Calculations on Tc3N in P-3m1 with r2SCAN meta-GGA yield a total magnetic moment of 0.00 μB per formula unit.
With r2SCAN meta-GGA, we obtain for MgPt2Zn in P4/mmm a net moment per formula unit of 0.00 μB.
Calculations on Sc23SnSe24S24 in P-1 with r2SCAN meta-GGA yield a total magnetic moment per formula unit of 0.00 μB.
Calculations on PrNi2As2 in P4/nmm with r2SCAN meta-GGA (remark: 4f moments left out) yield a total magnetic moment per formula unit of 0.00 μB.
Calculations on NaTi3ReRu2AlBi in I-4m2 with r2SCAN meta-GGA yield a total spin moment of 0.00 μB/formula unit.
Calculations on NaLi3Au2Bi2 in Pm with GGA-PBE yield a magnetic moment of 0.00 μB/formula unit.
With HSE06 hybrid DFT, we obtain for Cs2CaMn2Te4 in C2/m (remark: not the ground state) a total spin moment per formula unit of 10.00 μB.
Calculations on ilmenite-type NiMnO3 in R-3 with r²SCAN+U yield a magnetic moment of 1.0 μB/formula unit.
Calculations on FeB2O4 in C2/c with SCAN (remark: not the ground state) yield a total spin moment per formula unit of 4.00 μB.
Calculations on PuOs2Si2 in I4/mmm with r2SCAN meta-GGA yield a total magnetic moment of 5.52 μB per formula unit.
Calculations on tetragonal MnN with rMS-RPBEl yield a net magnetic moment of 0.00 μB/formula unit.
Calculations on Cs2CaMgF6 in R-3m with r²SCAN0 yield a net magnetic moment of 0.00 μB per formula unit.
Calculations on M'-type TmTaO4 with r2SCAN meta-GGA (remark: 4f moments left out) yield a total spin moment of 0.00 μB per formula unit.
Calculations on Ca5Bi2O5 in P4/mmm with rev-vdW-DF2 yield a magnetic moment of 0.00 μB per formula unit.
Calculations on Ni4ZnO5 in Immm with r2SCAN meta-GGA (remark: not the ground state) yield a total spin moment per formula unit of 8.0 μB.
With r²SCAN+rVV10, we obtain for RbCdHfF7 in Cmcm a magnetic moment of 0.00 μB per formula unit.
With r2SCAN meta-GGA, we obtain for Ca7Ni4Sn13 in P4/m a magnetic moment per formula unit of 0.00 μB.
With r2SCAN meta-GGA, we obtain for Al3Ge in P6_3/mmc a net moment per formula unit of 0.00 μB.
With r2SCAN meta-GGA, we obtain for MnCu3Au2 in Fddd a magnetic moment of 0.00 μB per formula unit.
Calculations on LaMgPdHg in Cmc2_1 with GGA-PBE yield a total magnetic moment of 0.00 μB per formula unit.
Calculations on WFe3 in P4/mmm with GGA-PBEsol yield a net magnetic moment of 5.85 μB per formula unit.
Calculations on Ba2CrSbO6 in Fm-3m with r²SCAN+SOC (remark: other calculations of this phase find no net moment) yield a total spin moment per formula unit of 3.0 μB.
With r²SCAN+U, we obtain for NaLa2NiO6 in R-3 a magnetic moment of 1.0 μB per formula unit.
With r²SCAN+U, we obtain for AlMo2(BO3)3 in P321 a net moment per formula unit of 0.00 μB.
Calculations on Nb2TeSI2 in Imm2 with r²SCAN+rVV10 yield a net moment of 0.00 μB/formula unit.
With GGA-PBEsol, we obtain for HfTa3C4 in Cmmm a total spin moment of 0.00 μB/formula unit.
With HSE06 hybrid DFT, we obtain for CsSrI3 in R-3 a net moment per formula unit of 0.00 μB.
With r²SCAN+rVV10, we obtain for YScC in P2_1/m a net magnetic moment of 0.29 μB/formula unit.
Calculations on TiVPtS6 in Cm with r²SCAN+D3(BJ) (remark: another spin order may be lower) yield a net moment of 1.00 μB/formula unit.
With GGA-PBEsol, we obtain for Li2SnBi in P4/mmm a net magnetic moment of 0.00 μB/formula unit.
With r²SCAN+rVV10, we obtain for Ta3Mo2C4 in R-3m a total spin moment per formula unit of 0.00 μB.
With r2SCAN meta-GGA, we obtain for CuMnWO6 in P2_1 a magnetic moment of 0.00 μB/formula unit.